Calculated properties

Task: estimate the r2SCAN, corrected for spin-orbit coupling result for Th3Si2 (thorium silicide) in P4/mbm, #127.
Answer: formation energy from the elements -0.7 eV atom⁻¹
Measurements on it find a formation enthalpy of -279.6 kJ/mol (298 K).

Task: estimate the r2SCAN meta-GGA result for intermetallic Ag2Zn3Al2 in C2/m, #12.
Answer: CIELAB lightness L* 92, CIE a* -1, CIELAB yellow-blue coordinate b* 4 and C* 4